RPBE run on Zr3Co3Ge2Si (P-6, No. 174) (remark: another spin order may be lower) finished: magnetic moment per formula unit = 1.38 μB
PBE run on Mg11Bi8 (P-3m1, No. 164) finished: magnetic moment per formula unit = 0.00 μB
r2SCAN run on HfNiBi (F-43m, No. 216) finished: magnetic moment per formula unit = 0.00 μB
r2SCAN run on TiVGeC (P-3m1, No. 164) finished: magnetic moment per formula unit = 0.00 μB
r2SCAN run on URhSi (Pnma, No. 62) finished: magnetic moment per formula unit = 0.00 μB
r2SCAN+U+rVV10 run on Sr4CoSbO8 (Cmmm) finished: magnetic moment per formula unit = 0.00 μB
r2SCAN run on Zn4TeSe3 (R3m, No. 160) finished: magnetic moment per formula unit = 0.00 μB
r2SCAN+rVV10 run on Pt2NiCo3 (C2/m, No. 12) (remark: another spin order may be lower) finished: magnetic moment per formula unit = 7.11 μB